Computed values

Compound, Space group, Method, Remark, Total spin moment per formula unit [μB]
NdAuAl, "P6̄2m, hexagonal", r²SCAN, another spin order may be lower, 3.42
Nb₃Sn₂C₂, "R3̄m, rhombohedral", GGA-PBEsol, -, 0.00
Li₂ZnAl₂(CN₂)₅, "C222₁, orthorhombic", B3LYP, -, 0.00
Fe5Co2Ni, R3m, HSE06, another spin order may be lower, 19.75
KLiBe₂H₆, "I4/mmm, tetragonal", r²SCAN, -, 0.00
Ni₃SnP₆, "P2/m, monoclinic", r²SCAN, -, 0.00
Nb3VSe8, R3m, r2SCAN+rVV10, the magnetic order is undecided, 3.87
Sc₃TiCu₂, "P4mm, tetragonal", r²SCAN, -, 2.12